| Crystal | Space group | Functional | Result | measured |
|---|---|---|---|---|
| rhombohedral Na2LiCeI6 | R3 | r2SCAN+U | E above hull 24 meV atom⁻¹; mass density 4.09 g/cc | - |
| FrHgF4 | C2/c | r2SCAN | E above hull 0.0 meV atom⁻¹; mass density 6.66 g/cc; heat of formation with spin-orbit effects included -1.915 eV atom⁻¹ | - |
| triclinic C15H12N2OS | P-1 | r2SCAN+rVV10 | E above hull 175 meV atom⁻¹; crystal binding energy relative to isolated atoms 5.22 eV atom⁻¹; mass density 1.49 g/cc | - |
| triclinic Y2MoO4(SeO3)2 | P-1 | r2SCAN | E above hull 0.0 meV atom⁻¹; crystal binding energy relative to isolated atoms 5.46 eV atom⁻¹; mass density 4.86 g/cc | - |
| orthorhombic Rb3Rh2O4 | Cmcm | r2SCAN | E above hull 0.0 meV atom⁻¹; crystal binding energy relative to isolated atoms 3.91 eV atom⁻¹; mass density 5.17 g/cc | - |
| LaCuSnSe3 | Pnma | r2SCAN | E above hull 58 meV atom⁻¹; crystal binding energy relative to isolated atoms 4.25 eV atom⁻¹; mass density 6.15 g/cc; heat of formation with spin-orbit effects included -1.136 eV atom⁻¹ | - |
| monoclinic BiIn2GaS6 | P2_1/m | r2SCAN+rVV10 | E above hull 0.0 meV atom⁻¹; crystal binding energy relative to isolated atoms 3.65 eV atom⁻¹; mass density 4.99 g/cc; heat of formation with spin-orbit effects included -0.685 eV atom⁻¹ | - |
| tetragonal GaMoO4F | P4/nmm | r2SCAN | E above hull 19 meV atom⁻¹; crystal binding energy relative to isolated atoms 5.18 eV atom⁻¹; mass density 4.52 g/cc | - |
| cubic Cs4Ca3InBr12 | Im-3m | r2SCAN+rVV10 | E above hull 42 meV atom⁻¹; crystal binding energy relative to isolated atoms 3.52 eV atom⁻¹; mass density 3.94 g/cc | - |
| orthorhombic Na2ThBr6 | Pnnm | r2SCAN+rVV10 | E above hull 22 meV atom⁻¹; crystal binding energy relative to isolated atoms 3.82 eV atom⁻¹; mass density 4.24 g/cc; heat of formation with spin-orbit effects included -1.875 eV atom⁻¹ | - |
| monoclinic Tl3Mg2PaTe6 | C2/m | r2SCAN+rVV10 | E above hull 0.0 meV atom⁻¹; crystal binding energy relative to isolated atoms 3.49 eV atom⁻¹; mass density 7.09 g/cc; heat of formation with spin-orbit effects included -0.746 eV atom⁻¹ | - |
| monoclinic Pb6Se5S | C2/m | r2SCAN+rVV10 | E above hull 3 meV atom⁻¹; crystal binding energy relative to isolated atoms 3.60 eV atom⁻¹; mass density 8.11 g/cc; heat of formation with spin-orbit effects included -0.558 eV atom⁻¹ | - |
| Mn5(HAsO4)2(AsO4)2·4H2O | C2/c | r2SCAN+U | E above hull 0.0 meV atom⁻¹; mass density 3.66 g/cc | density = 3.72 g/cm³ (villyaellenite, calculated from X-ray cell) |
| Na2TlFeO4 | P2/m | r2SCAN+U | E above hull 54 meV atom⁻¹; mass density 6.36 g/cc; heat of formation with spin-orbit effects included -1.476 eV atom⁻¹ | - |
| monoclinic Na2Ca3I8 | C2/m | r2SCAN+rVV10 | E above hull 27 meV atom⁻¹; crystal binding energy relative to isolated atoms 3.29 eV atom⁻¹; mass density 3.86 g/cc; heat of formation with spin-orbit effects included -1.688 eV atom⁻¹ | - |
| monoclinic C8H10CdClN5O2S2 | P2_1 | r2SCAN+rVV10 | E above hull 170 meV atom⁻¹; crystal binding energy relative to isolated atoms 4.57 eV atom⁻¹; mass density 2.23 g/cc | - |
| triclinic C28H10F10 | P-1 | r2SCAN+rVV10 | E above hull 416 meV atom⁻¹; crystal binding energy relative to isolated atoms 5.45 eV atom⁻¹; mass density 1.66 g/cc | - |
| monoclinic AlPoI | P2_1/c | r2SCAN+rVV10 | E above hull 0.0 meV atom⁻¹; crystal binding energy relative to isolated atoms 3.06 eV atom⁻¹; mass density 5.38 g/cc; heat of formation with spin-orbit effects included -0.433 eV atom⁻¹ | - |
| tetragonal CaYAlO4 | I4mm | r2SCAN | E above hull 16 meV atom⁻¹; crystal binding energy relative to isolated atoms 6.52 eV atom⁻¹; mass density 4.67 g/cc | - |
| Li4YTaO6 | C2 | r2SCAN | E above hull 63 meV atom⁻¹; crystal binding energy relative to isolated atoms 5.77 eV atom⁻¹; mass density 5.15 g/cc; heat of formation with spin-orbit effects included -2.813 eV atom⁻¹ | - |
| monoclinic Cd2OS | Cm | r2SCAN | E above hull 82 meV atom⁻¹; crystal binding energy relative to isolated atoms 2.94 eV atom⁻¹; mass density 5.64 g/cc | - |
| monoclinic Li2Tl2NpSe4 | C2/m | r2SCAN+rVV10 | E above hull 20 meV atom⁻¹; crystal binding energy relative to isolated atoms 3.80 eV atom⁻¹; mass density 7.05 g/cc; heat of formation with spin-orbit effects included -1.115 eV atom⁻¹ | - |
| Ba3Cr2NpO9 | P-3m1 | r2SCAN+U | E above hull 0.0 meV atom⁻¹; mass density 7.31 g/cc; heat of formation with spin-orbit effects included -3.038 eV atom⁻¹ | - |
| monoclinic Ag2Pb2US6 | C2/m | r2SCAN+rVV10 | E above hull 37 meV atom⁻¹; crystal binding energy relative to isolated atoms 4.11 eV atom⁻¹; mass density 6.36 g/cc; heat of formation with spin-orbit effects included -0.716 eV atom⁻¹ | - |